Computed values

hexagonal Mo2ZrN3 (P-6m2) by PBEsol => elastic constant C33 508.1 GPa, elastic constant C44 115.9 GPa, Hill-averaged Poisson ratio 0.314, polycrystalline longitudinal elastic wave velocity v_l 7.648 km/s, shear sound speed (polycrystalline) 3.982 km/s, Debye temperature Θ_D from the average sound velocity 607.6 K
CaRu2Ge2 (I4/mmm) by r²SCAN => dν/dP of the highest-wavenumber mode 2.8 cm-1/GPa, −∂ln ν/∂ln V for the topmost phonon mode 1.10, lowest mode Grüneisen parameter γ_i, excluding modes below 50 cm-1 -0.1, incompressibility 112 GPa
orthorhombic Zn2Na2Si2O7 (Ama2) by HSE06 => calculated band-gap energy 5.3 eV
tetragonal ZnMn2Ge (P4/mmm) by r²SCAN => modulus of rigidity (G) 66.1 GPa, E-modulus 161 GPa, Poisson's ratio 0.22, D_calc 7.32 g/cm^3, bulk modulus (K) 96.4 GPa, universal elastic anisotropy (A_U) 0.11